Calculated properties

Q: What does rVV10 give for GeSb2Se4 in I-4m2?
A: The unit cell volume is 385.0 Å³ and the number of atoms in the cell is 14.

Task: estimate the r2SCAN+rVV10 result for orthorhombic iron(III) chloride in Pnma, No. 62.
Answer: unit cell volume 376.2 Å³ and number of atoms in the cell 16

Task: estimate the SevenNet-l3i5 (machine-learned potential) result for monoclinic lutetium pyrogermanate in C2/m, No. 12.
Answer: unit cell volume 303.1 Å³ and number of atoms in the cell 22

Q: What does GGA-PBEsol give for rhombohedral SrTiN2 in R-3m, No. 166?
A: The unit cell volume (hexagonal axes) is 150.1 Å³ and the number of formula units Z is 3.

Q: What does PBE+D3 give for orthorhombic TlHgCl3 in Pnma, No. 62 (remark: D3 may have made this false)?
A: The unit cell volume is 565.0 Å³ and the number of formula units Z is 4.

Task: estimate the r2SCAN+U result for monoclinic Y2NiGeO6 in P2_1/c, No. 14.
Answer: unit cell volume 218.8 Å³ and number of formula units Z 2

Task: estimate the MACE-MPA-0 (machine-learned potential) result for orthorhombic TiNb2Co6Ga3 in Immm, No. 71.
Answer: unit cell volume 308.3 Å³ and number of atoms in the cell 24

Q: What does HSEsol give for Co4In3Ge in Pmmm (remark: doubtful)?
A: The unit cell volume is 116.0 Å³ and the number of formula units Z is 1.

Q: What does HSE give for BaMnAlIn2 in P4/mmm?
A: The unit cell volume (Z = 1) is 122.0 Å³ and the volume per atom is 24.40 Å³.

Q: What does GGA-PBEsol give for orthorhombic NbVWSi6 in Fmm2, No. 42?
A: The unit cell volume (Z = 4) is 485.3 Å³ and the volume per atom is 13.48 Å³.

Task: estimate the HSE result for tetragonal WPt2Ni in I-4m2, No. 119.
Answer: unit cell volume 111.9 Å³ and number of formula units Z 2

Task: estimate the r²SCAN result for hexagonal TiCu2 in P6_3/mmc, No. 194.
Answer: unit cell volume (12 atoms) 161.2 Å³ and volume per atom 13.43 Å³